First-principles data

crystal; symmetry; method; result
TlMgVBr6; C2, monoclinic; r2SCAN+U+rVV10; "energy above hull (E_hull) 40 meV/atom; mass per unit volume 4.51 g/cm3; ΔEf with SOC -1.194 eV/atom"
Y2MgPt4Zn3; P-4m2, tetragonal; r²SCAN; "partial DOS of Y 4d states at EF per eV and Y atom 0.71; partial DOS of Pt 5d states at EF per eV and Pt atom 0.20; partial DOS of Zn 3d states at EF per eV and Zn atom 0.012"
CaLaNi2In4; Amm2, orthorhombic; r²SCAN; "450 nm reflectance 52 %; 550 nm reflectance 55 %; 633 nm reflectance 52 %; 650 nm reflectance 52 %"
K2MnGeCl6; P-1, triclinic; r2SCAN+U+rVV10 shifted to the HSE06 gap; "real part of the refractive index at 589 nm with the electric field 35° off the a axis 1.96; 589 nm refractive index along an indicatrix axis inclined at 32° to b 1.96; refractive index n for 589 nm light polarised at 54° to the c axis 1.99"